First-principles data

formula & symmetry & method & remark & result \\
\hline
Sc$_{4}$NiCd & F$\bar{4}$3m & DFT (r2SCAN) & - & volume of the unit cell (Z = 16) 2004 Å³ \\
vacancy-ordered double perovskite Cs$_{2}$TeCl$_{6}$ & - & DFT (PBEsol) & - & volume of the unit cell 1127 Å³; number of formula units Z 4 \\
CuAl2-type Fe$_{2}$B & - & DFT (r2SCAN) & - & volume of the unit cell 109.8 Å³; number of formula units Z 4 \\
In$_{3}$AlGaP$_{5}$ & Pm & DFT (PBEsol) & - & volume of the unit cell 465.6 Å³; number of formula units Z 2 \\
Ru$_{2}$IrSi$_{3}$ & P4/mmm & DFT (r2SCAN) & - & volume of the unit cell (6 atoms) 76.00 Å³; volume per atom 12.67 Å³ \\
Ga$_{3}$Al$_{2}$N$_{2}$Sb$_{3}$ & Cm & DFT (r2SCAN) & - & volume of the unit cell (Z = 2) 408.6 Å³ \\
LaYIr$_{2}$B$_{2}$N$_{2}$ & P4mm & DFT (r2SCAN) & - & volume of the unit cell 108.8 Å³; number of formula units Z 1 \\
NiCu$_{2}$Sb$_{4}$ & C2/m & PET-OMat-S (machine-learned potential) & doubtful: the cells may differ in a second way, such as a distortion that only some of them made, so their differences needn't come from the stated change & volume of the unit cell 285.9 Å³; number of formula units Z 2 \\
Al$_{2}$GaAs$_{3}$ & I$\bar{4}$m2 & PET-MAD-S 1.6 (machine-learned potential) & - & volume of the unit cell (12 atoms) 274.7 Å³ \\
Co$_{3}$NiSi$_{8}$ & C2/m & GFN1-xTB (tight binding) & - & volume of the unit cell 333.5 Å³; number of formula units Z 2 \\
NaCu$_{2}$Al$_{3}$ & P6/mmm & DFT (r2SCAN) & - & volume of the unit cell (Z = 1) 100.6 Å³ \\
Co$_{3}$Zn$_{2}$ & P4/mmm & DFT (r2SCAN) & - & volume of the unit cell 118.3 Å³; number of formula units Z 2; volume per atom 11.83 Å³ \\
Sr2Rh & Fm-3m & WC & - & volume of the unit cell (Z = 4) 361.0 Å³ \\
La3Hf4N3 & P-3 & DFT (r2SCAN) & - & volume of the unit cell (Z = 4) 819.6 Å³ \\
SbTe & Fm$\bar{3}$m & SCAN & - & volume of the unit cell (Z = 4) 244.8 Å³ \\
L12 Pt$_{3}$Ag & - & PET-OMat-S (machine-learned potential) & - & volume of the unit cell (Z = 1) 63.92 Å³; volume per atom 15.98 Å³ \\
Ba$_{2}$Pd$_{3}$CuSb$_{4}$ & P$\bar{4}$m2 & DFT (r2SCAN) & - & volume of the unit cell (10 atoms) 243.8 Å³ \\
Mg$_{2}$Pd$_{2}$Pt$_{4}$B & I4/mmm & PET-OMat-S (machine-learned potential) & - & volume of the unit cell (18 atoms) 268.8 Å³ \\
AlBAs2 & P-6m2 & DFT-LDA & - & volume of the unit cell (4 atoms) 84.12 Å³ \\
SrAg$_{2}$Al$_{2}$ & I4/mmm & DFT (PBEsol) & - & volume of the unit cell 215.5 Å³; number of atoms in the cell 10 \\
MoCoPd2 & P4/mmm & DFT (PBEsol) & - & volume of the unit cell (4 atoms) 54.27 Å³ \\
Li$_{3}$MgPb$_{4}$ & Im$\bar{3}$m & DFT (r2SCAN) & - & volume of the unit cell (16 atoms) 371.5 Å³ \\
Y2Ru3Ge5 & Ibam & DFT (r2SCAN) & - & volume of the unit cell 701.2 Å³; number of formula units Z 4; volume per atom 17.53 Å³ \\
K$_{3}$MnCl$_{5}$ & P6$_{3}$/mcm & r2SCAN+rVV10 & - & volume of the unit cell (Z = 2) 457.7 Å³; volume per atom 25.43 Å³ \\